{"formula": "monoclinic GeSiS₂Se₂", "sg": "C2", "case": "+1% uniaxial strain along [001], other dimensions held", "xc": "DFT (LDA)", "static dielectric constant": 10}
{"formula": "Cs2SiF6", "sg": "Fm-3m", "case": "on the lattice of Tl2SiF6", "xc": "DFT-r2SCAN", "static dielectric constant": 4}
{"formula": "rhombohedral NaAgClBr", "sg": "R3m", "case": "+1.5% biaxial strain in the (0001) plane, other dimensions held", "xc": "DFT-PBEsol", "static dielectric constant": 10}
{"formula": "periclase (MgO)", "case": "+3% biaxial strain in the (111) plane", "xc": "DFT-r2SCAN", "static dielectric constant": 12, "observed": "unstrained MgO (Fm-3m): static permittivity 9.8 (bulk)"}
{"formula": "cubic diamond (C)", "case": "+2% biaxial strain in the (001) plane", "xc": "DFT-PBEsol", "static dielectric constant": 6, "observed": "unstrained C (cubic, Fd-3m): static permittivity 5.7"}
{"formula": "tetragonal ThSnO₃", "sg": "P4/nmm", "xc": "r²SCAN+rVV10", "static dielectric constant": 22}
{"formula": "rhombohedral NaVO₃", "sg": "R3m", "xc": "DFT-r2SCAN", "static dielectric constant": 18, "observed": "NaVO3 (α, C2/c): static permittivity 17 (single crystal, along Z)"}
{"formula": "Cu2CdGeS4", "sg": "Pc", "xc": "r²SCAN+rVV10", "static dielectric constant": 10}
{"formula": "monoclinic WOBr₃", "sg": "P2₁/c", "xc": "DFT-r2SCAN", "static dielectric constant": 13}
{"formula": "stishovite (SiO₂)", "sg": "P4₂/mnm", "case": "+2.25% shear strain between [110] and [001]", "xc": "DFT-PBEsol", "remark": "doubtful: differences from other cells or methods may come from unequal k-meshes, smearings or other settings", "static dielectric constant": 11, "observed": "unstrained SiO2 (amorphous): static permittivity 3.9 (298 K)"}
{"formula": "elpasolite Cs2LiLaCl6", "sg": "Fm-3m", "case": "+0.75% shear strain between [001] and [110]", "xc": "DFT-PBEsol", "static dielectric constant": 11}
{"formula": "tetragonal Rb₂SrTa₂O₇", "sg": "I4/mmm", "xc": "DFT-r2SCAN", "static dielectric constant": 51}
{"formula": "cubic Rb₄IBr₃", "sg": "Pm3̄m", "xc": "DFT-PBEsol", "static dielectric constant": 6}
{"formula": "rhombohedral WTeO₆", "sg": "R3̄", "xc": "DFT-r2SCAN", "static dielectric constant": 34}
{"formula": "rhombohedral KBiTi₂O₆", "sg": "R3", "xc": "DFT-HSE06", "static dielectric constant": 18, "observed": "K0.5Bi0.5TiO3 (alloy, tetragonal perovskite, P4mm): static permittivity 512 (ceramic, 298 K, at 100 kHz, unpoled, 2 mol% MnO2 added, 94.8% dense)"}
{"formula": "half-Heusler ZrPdSn", "xc": "DFT-r2SCAN", "static dielectric constant": 22}